Calculated properties

* trigonal GaAlInP$_{3}$ (#156): PET-MAD-S 1.6 (machine-learned potential) unit cell volume (Z = 1) 132.7 Å³
* tetragonal uranium diarsenide (#129): BEEF-vdW unit cell volume 132.7 Å³, number of formula units Z 2, volume per atom 22.11 Å³
* stannite-type copper manganese tin selenide: MACE-MPA-0 (machine-learned potential) unit cell volume 388.7 Å³, number of formula units Z 2
* tetragonal YHfRh$_{2}$ (#123): r²SCAN unit cell volume 73.80 Å³, number of atoms in the cell 4
* tetragonal Tl$_{2}$CdGeS$_{4}$ (#121): LDA unit cell volume 370.1 Å³, number of atoms in the cell 16, volume per atom 23.13 Å³
* VMn (Pm-3m): r²SCAN unit cell volume 26.34 Å³, number of formula units Z 1
* monoclinic K$_{2}$CS$_{3}$ (#12): r²SCAN unit cell volume (24 atoms) 644.9 Å³
* monoclinic MoP$_{2}$O$_{7}$ (#5): r2SCAN+U unit cell volume (Z = 2) 241.6 Å³, volume per atom 12.08 Å³
* orthorhombic Zn$_{3}$ScS$_{4}$ (#65): r2SCAN+rVV10 unit cell volume 269.5 Å³, number of formula units Z 2
* AuCu3-type YSn$_{3}$ (#221): r²SCAN unit cell volume 103.6 Å³, number of atoms in the cell 4
* cubic Ra$_{2}$MgRuO$_{6}$ (#225): r²SCAN unit cell volume 547.2 Å³, number of atoms in the cell 40
* monoclinic Fe$_{2}$CoPd$_{3}$ (#10): LDA unit cell volume 75.71 Å³, number of atoms in the cell 6
* BaHfSnTe₅ (Pc): r²SCAN unit cell volume (Z = 8) 2367 Å³, volume per atom 36.98 Å³
* Rb2UO4 (I4/mmm): LDA+SOC unit cell volume (Z = 2) 249.2 Å³
* monoclinic W$_{3}$Si$_{2}$Ge$_{4}$ (#5): GGA-PBEsol unit cell volume 258.8 Å³, number of formula units Z 2
* orthorhombic Na$_{2}$Ga$_{2}$GeS$_{6}$ (#43): r2SCAN+D4 unit cell volume 2043 Å³, number of formula units Z 8, volume per atom 23.22 Å³
* tetragonal ordered Zn$_{0.2}$Mg$_{0.8}$S$_{0.4}$Se$_{0.6}$ (#119): r²SCAN unit cell volume (20 atoms) 479.9 Å³
* monoclinic YLuTa$_{2}$O$_{8}$ (#3): LDA unit cell volume (Z = 1) 138.0 Å³
* tetragonal CaLaAlO$_{4}$ (#107): MACE-MPA-0 (machine-learned potential) unit cell volume (14 atoms) 172.1 Å³, volume per atom 12.29 Å³
* Pd4PtSn (Cmmm): r²SCAN unit cell volume (12 atoms) 188.5 Å³
* tetragonal AgHg$_{2}$InSe$_{4}$ (#121): HSE unit cell volume (16 atoms) 461.9 Å³
* cubic Laves phase TiCr$_{2}$: HISS unit cell volume 307.4 Å³, number of atoms in the cell 24, volume per atom 12.81 Å³
* hexagonal Zr$_{3}$RhPd$_{2}$Al$_{3}$ (#189): SevenNet-0 (machine-learned potential) (remark: doubtful: it relaxed to a cell whose proportions differ from the given one's by over 8%) unit cell volume (9 atoms) 158.8 Å³, volume per atom 17.65 Å³
* tetragonal Al$_{2}$PAs (#115): SevenNet-l3i5 (machine-learned potential) unit cell volume 88.03 Å³, number of formula units Z 1